rhombohedral SnB2TiO6 (R-3), (11-20) in-plane biaxial strain of -1.6% by DFT (r2SCAN) -> softest optical mode frequency at q = 0 (negative if unstable) -47.79 cm⁻¹, ε∞ (isotropic average) 5.481, n_avg (long-wavelength limit, mean over directions) 2.341
Mg8RhSn2 (Immm) by DFT (r2SCAN) -> C44 22.0 GPa, C55 15.9 GPa, C66 44.7 GPa
orthorhombic NiCsO2 (Cmce) by r²SCAN+U -> net magnetization 0.0 μ_B/atom
Sc2(SeO3)3 (P63/m), at 300 K by DFT (r2SCAN) -> cubic-to-harmonic force ratio in percent at classical thermal displacements 16
trigonal Ga2AlIn3As3Sb3 (P31m) by hybrid DFT (HSE06) -> calculated smallest direct gap 0.471 eV
La4YC10 (Fmmm) by DFT (r2SCAN) -> closest C–C contact distance 1.29 angstrom, Y–C nearest-neighbor distance 2.60 angstrom, La–C nearest-neighbor distance 2.61 angstrom
FeNi2Au (I4/mmm) by DFT (r2SCAN) (remark: the magnetic order is undecided) -> largest site-resolved magnetic moment 3.19 Bohr magnetons, μ0M 1.02 T, magnitude of the spin polarisation P at the Fermi energy 48 %, lowest energy among non-FM spin configurations, referenced to FM 0.0 meV per magnetic atom
trigonal Al2AgRbCl8 (P-3) by r²SCAN+rVV10 -> EFG Vzz (Rb) 0.37 ×10²¹ V/m², EFG asymmetry parameter η at the Rb site 0.00, absolute value of eQV_zz/h at the rubidium nucleus 1.20 MHz, highest nuclear quadrupole resonance frequency of rubidium 0.600 MHz, EFG Vzz (Ag) -1.13 ×10²¹ V/m², EFG asymmetry parameter η at the Ag site 0.00